Calculated properties

monoclinic Cu2ZnSiSe2S2 (C2), (11-1) surface plane | DFT (r2SCAN) | E_surf 0.5 J/m2
double perovskite Sr2CaTeO6, (010) surface plane, terminated by O over O and SrO | DFT (r2SCAN) | E_SS − E_V (filled surface states) 0.65 eV | onset of empty surface states below the bulk CB edge 0.62 eV | mean tensile surface stress (τ_11 + τ_22)/2 -0.6 N/m
Ca4AuZn2 (I4/mmm) | DFT (r2SCAN) | Ca–Au nearest-neighbor distance 3.15 Å | Ca–Zn nearest-neighbor distance 3.15 Å
Lu3Ti electrode on ZrO2 | r2SCAN with HSE06 band edges (remark: a learned potential made the glass; doubtful) | hole Schottky barrier 4.315 eV
MgSb2O6 (101) (P42/mnm) with a Ti2AlN (0001) (P63/mmc) overlayer | r2SCAN+rVV10 (remark: this method failed a lab check: work of separation) | W_sep 5.46 J/m2
cubic MnNi3S4 (P-43m), -1.5% (110) biaxial strain | DFT (r2SCAN) | lowest Γ-point phonon frequency excluding acoustic modes (imaginary reported as negative) 123.5 cm⁻¹
LaOCl/WSi2N4 bilayer | r2SCAN+rVV10 | interface binding energy 15.0 meV/Å^2 | d_interlayer 3.26 Å | interfacial dipole shift 0.0103 eV
rhombohedral La6RhIrIn2 (R-3) | DFT (r2SCAN) | mean atomic volume 33 Å³/atom
B32 lithium aluminide | DFT (r2SCAN) | CIE L* 84 | CIE a* 2 | CIELAB yellow-blue coordinate b* -4 | C* value in CIELAB color space 5
Sc3VO6 (R-3) | r2SCAN+U | ΔH_f -3.6 eV per atom
monoclinic Ba6Te3SeS2 (C2/m), missing S atom | r2SCAN+rVV10 with HSE06 band edges (remark: further charges may be stable) | transition level ε(+/2+) measured from the VBM 1.05 eV | transition level ε(+/2+) measured down from the CBM 1.30 eV | transition level ε(0/+) measured from the VBM 2.25 eV | transition level ε(0/+) measured down from the CBM 0.10 eV
rhombohedral Sc2ZrRh4Zn (R-3m) | DFT (r2SCAN) | resistivity × MFP, worst axis 25.2 ×10⁻¹⁶ Ω m²